When LiSn3 (Pm-3m) is calculated with linear response in r²SCAN, the electron-phonon coupling λ in r2SCAN is 1.46.
When HfAs (P6_3/mmc) is calculated with linear response in r²SCAN, the electron-phonon coupling λ in r2SCAN is 0.40.
When Th2Hg (I4/mcm) is calculated with linear response in r²SCAN, the electron-phonon coupling λ in r2SCAN is 0.59.